We ran revTPSS on Bi2AlIn (space group R3m) and found that its volume of the conventional unit cell (hexagonal axes) is 424.8 Å³ and its number of formula units Z is 3. We ran r²SCAN on PbPt6KB2 (space group P6/mmm) and found that its volume of the conventional unit cell is 157.4 Å³ and its number of formula units Z is 1. We ran r2SCAN+rVV10 on Rb2TeSe (space group Pmmn) and found that its volume of the conventional unit cell is 352.6 Å³ and its number of formula units Z is 2. When TaTiBa2O6 (space group P4/mmm) is calculated with PET-OMat-S (machine-learned potential), the volume of the conventional unit cell is 137.0 Å³, the number of formula units Z is 1 and the volume per atom is 13.70 Å³. When Li2Mg2Sr3As4 (space group P-3m1) is calculated with GGA-PBEsol, the volume of the conventional unit cell (11 atoms) is 261.8 Å³. When S2F2 (disulfur difluoride) (space group C2) is calculated with r2SCAN+D4, the volume of the conventional unit cell is 165.3 Å³ and the number of atoms in the cell is 8. We ran r²SCAN on Nb3C2As (space group P6_3/mmc) and found that its volume of the conventional unit cell is 159.5 Å³ and its number of formula units Z is 2. We ran GGA-PBE on PtCoSi2 (space group P2_1) and found that its volume of the conventional unit cell is 102.7 Å³ and its number of formula units Z is 2. We ran vdW-DF2 on Mn2NiZnC (space group P4/mmm) and found that its volume of the conventional unit cell (5 atoms) is 59.92 Å³. When Rb2PtHg (space group P-3m1) is calculated with r²SCAN, the volume of the conventional unit cell is 150.2 Å³ and the number of formula units Z is 1. When Na2CaO (space group P4/nmm) is calculated with r²SCAN, the volume of the conventional unit cell (Z = 4) is 384.5 Å³ and the volume per atom is 24.03 Å³. When AlGa3As4 (space group P3m1) is calculated with PBE+D3, the volume of the conventional unit cell is 189.8 Å³ and the number of formula units Z is 1.